Calculated properties

At the r2SCAN level, SnAlAu3Ca (C2/c, No. 15) shows a volume of the unit cell (24 atoms) of 521.8 Å³.
At the r2SCAN level, Ti5Sn2H8 (P4/mmm) shows a conventional cell volume (Z = 1) of 152.6 Å³.
At the r2SCAN level, ZrHfAsP (P-6m2, No. 187) shows a unit-cell volume (8 atoms) of 152.7 Å³.
At the r2SCAN level, Mn5Zr2B4 (Fmmm, No. 69) shows a unit cell volume of 506.4 Å³ and a number of atoms in the cell of 44.
According to r²SCAN+rVV10, Zn2Au3Pd3Ca8 (Fmm2, No. 42) has a volume of the unit cell of 1561 Å³, a number of atoms in the cell of 64 and a volume per atom of 24.39 Å³.
At the r2SCAN level, InScAg2Br6 (R3, No. 146) shows a volume of the unit cell (hexagonal axes, 30 atoms) of 898.6 Å³ and a volume per atom of 29.95 Å³.
At the PBEsol level, Ti2WGe6 (C222) shows a volume of the unit cell of 273.9 Å³ and a number of formula units Z of 2.
At the r2SCAN level, NiBe2S3 (P42/mmc, No. 131) shows a cell volume V (Z = 2) of 178.2 Å³.
At the r2SCAN level, PbSn3O6 (R3, No. 146) shows a unit cell volume (hexagonal axes, Z = 3) of 551.6 Å³.
According to PBEsol, SnSi7 (Pmm2, No. 25) has a unit-cell volume of 172.3 Å³, a number of formula units Z of 1 and a volume per atom of 21.54 Å³.
According to PBEsol, SbNbO4 (P21/c, No. 14) has a unit-cell volume (24 atoms) of 325.8 Å³.
According to PBEsol, InGaN2 (C2/m, No. 12) has a volume of the conventional unit cell of 271.0 Å³, a number of atoms in the cell of 24 and a volume per atom of 11.29 Å³.
According to PBEsol, NaAsCO (R3m, No. 160) has a unit-cell volume (hexagonal axes, Z = 3) of 357.4 Å³.
According to HSE06, Cd2SnSiBi4 (I-4, No. 82) has a unit cell volume of 572.3 Å³ and a number of formula units Z of 2.
According to PET-OMat-S (machine-learned potential), CoNiSn4 (R-3m) has a conventional cell volume (hexagonal axes) of 362.6 Å³, a number of atoms in the cell of 18 and a volume per atom of 20.15 Å³.
According to r²SCAN+rVV10, Cu2SrSiSe4 (I-42m, No. 121) has a conventional cell volume of 359.4 Å³ and a number of formula units Z of 2.